{"formula": "CdHfTeO6", "sg": "P-31c", "xc": "r2SCAN", "me* (DOS) [m_e]": 0.39, "effective DOS Nc (T = 300 K) [cm^-3]": 6.2e+18, "CB1–CB2 separation [eV]": 0.74, "hole effective mass [m_e]": 2.8, "mdh* [m_e]": 5.2, "valence-band effective DOS at 300 K [cm^-3]": 3e+20}
{"formula": "monoclinic Cs2Sn2SeS2", "sg": "C2/m", "xc": "r²SCAN+rVV10", "me* (DOS) [m_e]": 3.3, "effective DOS Nc (T = 300 K) [cm^-3]": 1.5e+20, "CB1–CB2 separation [eV]": 0.56, "hole effective mass [m_e]": 0.57, "mdh* [m_e]": 0.96, "valence-band effective DOS at 300 K [cm^-3]": 2.3e+19}
{"formula": "trigonal FrCu3S2", "sg": "P-3m1", "xc": "r²SCAN+rVV10", "me* (DOS) [m_e]": 1.2, "effective DOS Nc (T = 300 K) [cm^-3]": 3.3e+19, "CB1–CB2 separation [eV]": 1.69, "hole effective mass [m_e]": 0.96, "mdh* [m_e]": 1.7, "valence-band effective DOS at 300 K [cm^-3]": 5.4e+19}
{"formula": "monoclinic K2NaHgF6", "sg": "P21/c", "xc": "r2SCAN", "me* (DOS) [m_e]": 5.4, "effective DOS Nc (T = 300 K) [cm^-3]": 3.2e+20, "energy of the next same-spin conduction band above the lowest conduction band [eV]": 0.00, "exchange splitting between the conduction band minima of the two spin channels [eV]": 3.96, "hole effective mass [m_e]": 14, "mdh* [m_e]": 9.8}
{"formula": "BaSn2BrF5", "sg": "P4/nmm", "xc": "r2SCAN", "me* (DOS) [m_e]": 0.57, "effective DOS Nc (T = 300 K) [cm^-3]": 1.1e+19, "CB1–CB2 separation [eV]": 0.68, "hole effective mass [m_e]": 1.0, "mdh* [m_e]": 2.5, "valence-band effective DOS at 300 K [cm^-3]": 9.9e+19}
{"formula": "orthorhombic K2LiMnBr5", "sg": "Cmc21", "xc": "r²SCAN+U+rVV10", "me* (DOS) [m_e]": 4.5, "effective DOS Nc (T = 300 K) [cm^-3]": 2.4e+20, "energy of the next same-spin conduction band above the lowest conduction band [eV]": 0.00, "hole effective mass [m_e]": 4.2, "mdh* [m_e]": 5.7, "valence-band effective DOS at 300 K [cm^-3]": 3.4e+20}
{"formula": "monoclinic Sr4Bi6Se13", "sg": "P21/m", "xc": "r²SCAN+rVV10", "me* (DOS) [m_e]": 0.40, "effective DOS Nc (T = 300 K) [cm^-3]": 6.2e+18, "CB1–CB2 separation [eV]": 0.17, "hole effective mass [m_e]": 0.35, "mdh* [m_e]": 0.54, "valence-band effective DOS at 300 K [cm^-3]": 1e+19}
{"formula": "monoclinic Ag2In2GeO6", "sg": "C2/m", "xc": "r2SCAN", "me* (DOS) [m_e]": 0.39, "effective DOS Nc (T = 300 K) [cm^-3]": 6.2e+18, "CB1–CB2 separation [eV]": 3.90, "hole effective mass [m_e]": 1.9, "mdh* [m_e]": 3.2, "valence-band effective DOS at 300 K [cm^-3]": 1.4e+20}